Calculated properties

Task: estimate the r²SCAN+rVV10 result for Y3Ag3ZrSe8 (R-3m, no. 166) (remark: has imaginary modes; without LO-TO splitting).
Answer: maximum zone-center phonon frequency (no LO-TO splitting) 217 cm⁻¹

Q: What does r²SCAN+D3(BJ) give for chalcopyrite CuBSe2 (remark: without LO-TO splitting)?
A: The maximum zone-center phonon frequency (no LO-TO splitting) is 588 cm⁻¹.

Task: estimate the PET-MAD-S 1.6 (machine-learned potential) result for CsK2RbAu2P2 (Pm, no. 6) (remark: without LO-TO splitting).
Answer: maximum zone-center phonon frequency (no LO-TO splitting) 296 cm⁻¹

Q: What does r2SCAN give for AgInGeO4 (I-4) (remark: without LO-TO splitting)?
A: The maximum zone-center phonon frequency (no LO-TO splitting) is 794 cm⁻¹.